Computed values

[HSE06 hybrid DFT] ordered LiGaS1.5Se0.5 in C2: calculated band gap = 3.91 eV